Q: What does r²SCAN give for Ta6Cr3Fe3C2 (#44)?
A: The average volume per atom is 13.3 Å³/atom.

Task: estimate the r²SCAN result for NiAuSi2 (#164).
Answer: average volume per atom 14.8 Å³/atom

Task: estimate the PBEsol result for Mg3HgS3Se (Cm).
Answer: average volume per atom 24.1 Å³/atom

Task: estimate the PET-OMat-S+D3(BJ) (machine-learned potential) result for Mg6SeS5 (#189).
Answer: average volume per atom 17.7 Å³/atom